DFT results

r²SCAN+rVV10 gives Ta5Hg [P4/mmm, No. 123] (spin polarization neglected) an average volume per atom of 18 Å³ per atom.